Computed values

tetragonal Fe3RhPt12 (P4/mmm) by r²SCAN → N_3d(EF) of Fe in states/(eV·Fe atom) 0.47, N_4d(EF) of Rh in states/(eV·Rh atom) 1.61, N_5d(EF) of Pt in states/(eV·Pt atom) 0.89
tetragonal Cs2IBr7 (I4/mmm) by r²SCAN+rVV10 → Vzz(Cs) 0.32 ×10²¹ V/m², (Vxx − Vyy)/Vzz at the Cs site 0.00, magnitude of CQ(Cs) 0.026 MHz, highest zero-field quadrupole resonance frequency of the Cs nuclei 0.006 MHz, Vzz(I) -137 ×10²¹ V/m², (Vxx − Vyy)/Vzz at the I site 0.00